According to r2SCAN+rVV10, the lithium scandium iodide LiSc$_{3}$I$_{8}$ in R$\bar{3}$m has a product of resistivity and electron mean free path along the least favourable axis of 846 ×10⁻¹⁶ Ω m² and a transport spin polarization of 100 %.
At the r2SCAN with HSE06 band edges level, Ta substituting for W in lithium tungsten oxide Li$_{4}$WO$_{5}$ in P$\bar{1}$ shows a N$_{unpaired}$ (q = +2) of 1, a N$_{unpaired}$ (q = +1) of 0.00, a N$_{unpaired}$ (q = 0) of 1 and a N$_{unpaired}$ (q = -1) of 0.00.
At the r²SCAN level, CaC2-III in C2/m shows a per-axis rms displacement of Ca atoms from equilibrium at 298 K of 0.104 Å and a per-axis rms displacement of C atoms from equilibrium at 298 K of 0.122 Å.
According to r2SCAN with HSE06 band edges, a vacancy on the S sublattice in magnesium beryllium sulfide MgBe$_{2}$S$_{3}$ in Cc (at (0.36, 0.23, 0.63) on Wyckoff site 4a, growth optimized to form this defect) (remark: further charges may be stable) has a formation energy for E$_{F}$ in the middle of the band gap of 1.90 eV.
At the r2SCAN+rVV10 level, Fm-3m HoAs(100) on P213 RuSi(100) (remark: this method failed a lab check: work of separation) shows a work of interfacial separation of 2.01 J m⁻².
According to r²SCAN, LiMoO$_{6}$As in P2$_{1}$ has an electron effective mass m$_{e}$* at 4° to [101] of 1.8 mₑ, an electron effective mass m$_{e}$* along the b direction of 2.5 mₑ and an effective mass m$_{n}$* for electrons 26° away from the a axis of 5.7 mₑ.
At the r²SCAN level, Ti4MnPd in P4/mmm shows a highest spin moment in any atom-centred sphere of 2.79 μB.
At the a model fitted to full electron-phonon transport (PBEsol, on bands fitted to HSE06's, with spin-orbit coupling) level, FeSi-type RuSi in P2$_{1}$3 shows a highest direction-averaged electron power factor (PF), modelled by a fit to full matrix elements of 37 μW/(cm K²).
According to RPA+ on HSE06's orbitals, Pd diffusing interstitially in β-Si$_{3}$N$_{4}$ (net charge 0) (remark: this method missed its lab check) has an activation energy for migration along [0 0 1] of 0.23 eV.
At the r2SCAN+SOC level, electrons in sodium cadmium phosphide NaCd$_{4}$P$_{3}$ in R$\bar{3}$m (remark: The undoped crystal's own electrons and holes change the coefficient by 10 μV/K or more up to 10¹⁸ per cm³ at 600 K and up to 10¹⁸ at 900 K, and the second set's often at heavier doping and lower temperature too. Those values hang on the gap, and on giving electrons and holes the same relaxation time. r2SCAN usually makes a gap too narrow. HSE06 gives these bands a gap of 0.65 eV) shows a maximum power factor per unit relaxation time (PF/τ) at 300 K of 6.9 ×10¹⁰ W/(m K² s), a maximum power factor per unit relaxation time (PF/τ) at 600 K of 28 ×10¹⁰ W/(m K² s) and a maximum power factor per unit relaxation time (PF/τ) at 900 K of 54 ×10¹⁰ W/(m K² s).
According to r²SCAN, GdSn$_{3}$ intermetallic in Pm$\bar{3}$m has an average energy of a set of vacancies of 0.20 eV.
According to r²SCAN, the potassium rhodium oxide K$_{4}$RhO$_{4}$ in C2/m has a spacing between the uppermost valence band and the next one of like spin of 0.18 eV.
According to r2SCAN and r2SCAN+rVV10, MoMgTeO$_{6}$ in P2$_{1}$2$_{1}$2 has a static dielectric constant of 14.
According to r²SCAN, the scandium bismuth selenide Sc$_{4}$Bi$_{3}$Se in Cmmm has a density ρ of 7.22 g/cm^3, an energy above the lowest-energy combination of other phases of 46 meV per atom, an energy of cohesion of 4.24 eV per atom and a density of states at the Fermi energy of 0.34 per eV per atom.
At the PET-OMat-S (machine-learned potential) level, TiNi$_{2}$Al$_{3}$ intermetallic in P4/mmm shows a mean atomic volume of 13 A^3/atom.
According to PBEsol+SOC, the strontium titanium ruthenium oxide Sr$_{2}$TiRuO$_{6}$ in Fm$\bar{3}$m has an electronic density of states near the Fermi level (within about 0.4 eV) of 0.312 states/eV per atom, a largest single-site spin moment (m$_{max}$) of 1.272 μB and a maximum magnitude of the site-projected orbital moment of 0.020 μB.
At the r2SCAN with HSE06 band edges level, a native Mg interstitial in sodalite-type Mg$_{4}$P$_{6}$N$_{12}$S (remark: further charges may be stable) shows a N$_{unpaired}$ (q = +2) of 0.00, a N$_{unpaired}$ (q = +1) of 1 and a N$_{unpaired}$ (q = 0) of 0.00.
According to RPA+ on HSE06's orbitals, Ti diffusing interstitially in Ge (singly positive, unpaired electrons: 3) (remark: The program warned of gap_may_close) has a 3D migration barrier of 1.25 eV.
At the r²SCAN level, the magnesium zinc palladium fluoride MgZnPdF$_{6}$ in P$\bar{3}$1c shows a shear modulus of elasticity of 37.3 GPa, an E of 99.3 GPa, a Poisson coefficient of 0.33, a density ρ of 4.77 g/cm^3, an incompressibility K of 94.7 GPa and a universal elastic anisotropy index of 0.90.
According to r²SCAN, Mg$_{4}$In intermetallic in Imma has a mean atomic volume of 22 A^3/atom.
At the SevenNet-0 (machine-learned potential) level, YCo4Ga in F-43m shows a formation energy from the elements of -0.2 eV per atom.
According to r2SCAN+rVV10, SnRb$_{4}$SiSe$_{6}$ in P1 has a calculated smallest valence-to-conduction band separation at the same k-point of 2.19 eV and a calculated band gap including spin-orbit coupling of 2.17 eV.
According to r²SCAN, LaCu$_{2}$Al$_{3}$ intermetallic in Cmcm has a bare plasma frequency ω$_{pl}$ of 2.32 eV, a r.m.s. Fermi speed of 3.48 ×10⁵ m/s, a bulk resistivity × electron mean free path of 34.6 ×10⁻¹⁶ Ω m², a min. plasma freq. of 2.00 eV, a largest principal value of ω$_{p}$ of 2.78 eV and a resistivity–mean free path product along the best axis of 24.9 ×10⁻¹⁶ Ω m².
At the r2SCAN with HSE06 band edges level, Sn on Ga's site in wurtzite GaP in P63mc shows a 300 K emission peak width (FWHM) for capture of a VBM hole by the 0 charge state of 0.22 eV.
According to r2SCAN+U, Ni3O2(BO3) in Pbam has a Ni-3d N(E$_{F}$) per eV per Ni atom of 0.13, a B-2p N(E$_{F}$) per eV per B atom of 0.006 and an O-2p N(E$_{F}$) per eV per O atom of 0.15.
According to HSE06, ordered ZrI$_{0.5}$Br$_{2.5}$ in Amm2 has a calculated band gap E$_{g}$ of 0.8 eV.
According to Eliashberg theory (on r2SCAN's linear response, with PBEsol's spin-orbit correction), hexagonal Laves phase Cr$_{2}$Ta has a Sommerfeld coefficient γ (r2SCAN, SOC-corrected where applicable) of 9.01 mJ/(mol K²), an anisotropic Migdal–Eliashberg critical temperature T$_{c}$ (r²SCAN, SOC-corrected where applicable) of 3.7 K, an EPC constant λ of 0.59, an isotropic Eliashberg T$_{c}$ (r2SCAN, SOC-corrected where applicable) of 3.7 K, a r2SCAN pairing gap variation over the Fermi surface, with spin-orbit correction if any of 28 % and a r2SCAN London penetration depth λ$_{L}$ in the clean limit, including any SOC correction of 81 nm.
At the r²SCAN level, Pd$_{7}$Pt$_{2}$Ga$_{2}$ intermetallic in Imm2 shows a mean atomic volume of 15 A^3/atom.
At the WC level, Zn7CuO8 in P4/mmm (+2% biaxial strain in the (110) plane) shows an electronic density of states near the Fermi level (within about 0.4 eV) of 0.133 states/eV per atom, a spin polarization around the Fermi energy of -11.80 % and a largest single-site spin moment (m$_{max}$) of 0.269 μB.
According to r2SCAN+rVV10, P6$_{3}$/mmc LaSeF(10$\bar{1}$0) deposited on Pnma Sb$_{2}$Se$_{3}$(100) has a work of interfacial separation of 0.20 J m⁻², a minimum atom–atom distance between film and substrate of 2.71 Å and an interfacial dipole of 0.18 eV.
At the HSE06 level, Si on Ga's site next to Sn on Ga's site in β-Ga2O3 in C2/m (remark: at or just beyond a band edge in HSE06) shows an ε(+2/0) − E$_{v}$ of 4.54 eV and an E$_{c}$ − ε(+2/0) of -0.36 eV.
According to r2SCAN+rVV10, Fm-3m Ag(100) on Pm-3m BaZrO3(100) (remark: this method failed a lab check: work of separation) has a work of interfacial separation of 1.11 J m⁻².